Simulation summary

Cd2Mn3O8 in C2/m was studied in r²SCAN+rVV10, where its net magnetic moment equals 0.00 μB per formula unit.
Within r²SCAN+rVV10, La3CoTe in Pnma is found to have a total spin moment of 0.00 μB per formula unit.